DFT results

r2SCAN with HSE06 band edges run on ScNiSi on O-terminated diamond(001) (remark: this method failed its lab check) finished: electron barrier = 3.89 eV, hole barrier = 1.40 eV